DFT results

## CsGd2CuS4 [Cmcm]
r²SCAN+rVV10 results
average spin moment m<sub>s</sub> per Gd site including the moments it induces: 7 μB

## CaMn<sub>2</sub>AsN [Cmcm]
DFT (r2SCAN) results
average spin moment m<sub>s</sub> per Mn site including the moments it induces: 4.04 μB

## Li2VF6 [P42/mnm]
r²SCAN+U results
average spin moment m<sub>s</sub> per V site including the moments it induces: 1 μB

## sodium palladium fluoride Na<sub>6</sub>PdF<sub>8</sub> [Fm-3m]
DFT (r2SCAN) results
average spin moment m<sub>s</sub> per Pd site including the moments it induces: 2 μB